Calculated properties

* Mo12Al3Ir [Fm-3]: SevenNet-0 (machine-learned potential) cell volume (Z = 4) 993.8 Å³
* LaScZn8Ga4 [C2/m]: hybrid DFT (HSE06) unit cell volume 493.3 Å³, number of atoms in the cell 28, volume per atom 17.62 Å³